## Sn3PdCa2 (space group Cm)
r²SCAN results
second-order elastic constant C11: 97.6 GPa
second-order elastic constant C12: 39.8 GPa
second-order elastic constant C13: 33.9 GPa
second-order elastic constant C22: 94.7 GPa
second-order elastic constant C23: 51.3 GPa
second-order elastic constant C33: 80.0 GPa

## SnHgCu2Se2S2 (space group C2)
r²SCAN results
second-order elastic constant C46: -1.3 GPa